## Ag2 Mo3 O16 Te3 (C2), electron carriers
r2SCAN with spin–orbit coupling results
Seebeck coefficient at 900 K (doping 1e+18 per cm³): -751 μV/K
Seebeck coefficient at 900 K (doping 1e+19 per cm³): -552 μV/K
Seebeck coefficient at 900 K (doping 1e+20 per cm³): -355 μV/K
Seebeck coefficient at 900 K (doping 1e+21 per cm³): -165 μV/K

## LiGaSi2O6 (C2/c), P on Si's site
r2SCAN with HSE06 band edges results
remark: The perfect crystal gains by a distortion that a defect or a carrier set off in another calculation, so it is probably unstable at 0 K, and these numbers are for the undistorted form
zero phonon line (hole capture at charge 0): 5.47 eV
relaxation energy (hole capture at charge 0): 2.00 eV
mean phonon energy (hole capture at charge 0): 64 meV
lower bound on the Huang Rhys factor (hole capture at charge 0): 31.0
classical barrier to nonradiative capture (hole capture at charge 0): 1.51 eV
emission peak if radiative (hole capture at charge 0): 3.47 eV

## α-NiMoO4, under biaxial strain of +2.4% in the (100) plane, other dimensions fixed
HSE06 results
mean distance to the nearest neighbour: 1.835 Å
shortest distance from Ni to its first shell of neighbours: 2.053 Å
longest distance from Ni to its first shell of neighbours: 2.143 Å

## Y2MgCu2 (P4/mbm)
r2SCAN results
bulk modulus: 65 GPa

## Np (Pnma)
r2SCAN results
electron phonon coupling lambda: 0.50
three lowest branches share of lambda: 18 %
superconducting temperature: 1.0 K
superconducting temperature anisotropic: 1.1 K
superconducting temperature by McMillan's formula: 1.1 K
superconducting temperature by Allen and Dynes formula: 1.1 K

## Ba1 Bi2 Mg2 (I4/mmm), (001) surface, terminated by a half layer of Ba over Bi, from the bulk band edges
HSE06 results
surface electron affinity: 1.50 eV

## Sb2Te(0001)/NaBiO3(0001) contact
r2SCAN+rVV10 with HSE06 band edges results
remark: this method failed a lab check: a barrier's change between two metals on one substrate
electron barrier: -0.199 eV
hole barrier: 2.83 eV

## Ti3SiC2 (P63/mmc), (10-12) surface
r2SCAN results
work function: 4.57 eV
expt.: Ti3SiC2 (P63/mmc): work function 5.07 eV